First-principles data

HfSiC2 (space group Pmc21, No. 26) was studied in HSE06, where its unit cell volume (8 atoms) equals 100.6 Å³.

Sc4Nb3VSi4 (scandium niobium vanadium silicide) (space group I-42m, No. 121) was studied in PBEsol, where its cell volume equals 422.0 Å³, its number of atoms in the cell equals 24 and its volume per atom equals 17.58 Å³.

Within rigid-ion Morse (force field), Co2TiSnO6 (space group R3) is found to have a cell volume (hexagonal axes, 30 atoms) of 331.1 Å³.

Nb3Ir intermetallic (space group Pm-3n, No. 223) was studied in r2SCAN, where its volume of the unit cell (Z = 2) equals 136.5 Å³.

Within r2SCAN+rVV10, Rb2HgAsBr6 (space group Fm-3m, No. 225) is found to have a volume of the conventional unit cell (40 atoms) of 1329 Å³.

Within r2SCAN, stannite Cu2MnSnSe4 (space group I-42m, No. 121) is found to have a cell volume V (Z = 2) of 379.0 Å³.

Within r2SCAN+rVV10, Cu2PbSe2Te (space group Imm2) is found to have a unit cell volume of 306.2 Å³ and a number of formula units Z of 2.

Within PBEsol, SnSi4Ge5 (space group I-4m2, No. 119) is found to have a unit cell volume of 450.8 Å³ and a number of atoms in the cell of 20.

CdAl2Se4 (space group Pc) was studied in HSEsol, where its cell volume equals 353.2 Å³ and its number of atoms in the cell equals 14.

Within r2SCAN, Al2PSb (space group R-3m, No. 166) is found to have a conventional cell volume (hexagonal axes, 12 atoms) of 234.6 Å³.

delafossite CuAlO2 (space group R-3m) was studied in rigid-ion Morse (force field), where its unit-cell volume (hexagonal axes) equals 118.1 Å³, its number of atoms in the cell equals 12 and its volume per atom equals 9.839 Å³.

Within r2SCAN, Na4ZnP2 (sodium zinc phosphide) (space group R-3m, No. 166) is found to have a volume of the unit cell (hexagonal axes) of 519.2 Å³ and a number of atoms in the cell of 21.

Within PBEsol, Na4Hg4Te3Se (space group Cm, No. 8) is found to have a volume of the unit cell of 730.9 Å³ and a number of formula units Z of 2.

W2MoSe6 (tungsten molybdenum selenide) (space group P-6m2, No. 187) was studied in HSE06+D3, where its cell volume V (9 atoms) equals 187.1 Å³.

Within r2SCAN, YAlSi (yttrium aluminum silicide) (space group P-6m2, No. 187) is found to have a volume of the conventional unit cell of 60.26 Å³ and a number of atoms in the cell of 3.

Within PBEsol, Sn5STe4 (space group R-3m) is found to have a unit cell volume (hexagonal axes, 30 atoms) of 882.7 Å³.

Nb7Mo intermetallic (space group P4/mmm, No. 123) was studied in LDA, where its unit cell volume equals 134.4 Å³, its number of formula units Z equals 1 and its volume per atom equals 16.80 Å³.

Within revPBE, nitratine (NaNO3) (space group R-3c, No. 167) is found to have a unit cell volume (hexagonal axes) of 419.9 Å³, a number of formula units Z of 6 and a volume per atom of 14.00 Å³.

HfZr3Si4 (hafnium zirconium silicide) (space group Pmmn, No. 59) was studied in PET-OMAD-S (machine-learned potential), where its unit cell volume equals 280.6 Å³ and its number of formula units Z equals 2.

Within HSE06, Ag2HgSiSeTe3 (space group Cm, No. 8) is found to have a cell volume V (Z = 2) of 483.3 Å³ and a volume per atom of 30.21 Å³.

TiVSi4 (space group Amm2) was studied in PBE, where its unit cell volume (Z = 2) equals 164.5 Å³.

HgGa3 intermetallic (space group R-3m, No. 166) was studied in PBEsol, where its volume of the conventional unit cell (hexagonal axes, Z = 6) equals 460.6 Å³.

Within MACE-MPA-0 (machine-learned potential), Nb2S5 (niobium sulfide) (space group C2/c, No. 15) is found to have a unit cell volume of 590.2 Å³ and a number of atoms in the cell of 28.

Within HSE06, VSb4 (vanadium antimonide) (space group C2/c, No. 15) (remark: doubtful: it relaxed to a cell whose proportions differ from the given one's by over 8%) is found to have a unit cell volume (Z = 4) of 579.4 Å³ and a volume per atom of 28.97 Å³.

Within optB88-vdW, SrGa2S2Se2 (space group Cccm) is found to have a unit-cell volume of 724.7 Å³ and a number of atoms in the cell of 28.

Within r2SCAN, W9CoAl3C3 (tungsten cobalt aluminum carbide) (space group P63/mmc, No. 194) is found to have a cell volume of 422.1 Å³, a number of atoms in the cell of 32 and a volume per atom of 13.19 Å³.

Within PBE, HfTaC2 (hafnium tantalum carbide) (space group P2/m, No. 10) is found to have a volume of the unit cell (12 atoms) of 142.2 Å³.

Within MACE-MPA-0 (machine-learned potential), NbVMo2 intermetallic (space group P4/mmm, No. 123) is found to have a volume of the unit cell (4 atoms) of 63.36 Å³.

Within mBEEF, NaAsTe2 (space group R-3m) is found to have a conventional cell volume (hexagonal axes, 12 atoms) of 336.8 Å³.

Pd6AuIn8 intermetallic (space group R-3, No. 148) was studied in r2SCAN, where its unit cell volume (hexagonal axes) equals 891.3 Å³ and its number of formula units Z equals 3.

Within r2SCAN, CaMn2Cu3P3 (calcium manganese copper phosphide) (space group Amm2, No. 38) is found to have a unit cell volume of 265.5 Å³ and a number of atoms in the cell of 18.

TlHf2ZrS6 (thallium hafnium zirconium sulfide) (space group C2/m, No. 12) was studied in r2SCAN, where its unit-cell volume equals 537.4 Å³ and its number of formula units Z equals 2.